We ran r²SCAN+rVV10 on SiP$_4$H$_8$ in P2$_1$/c and found that its cell volume V is 755.6 Å³ and its number of atoms in the cell is 52.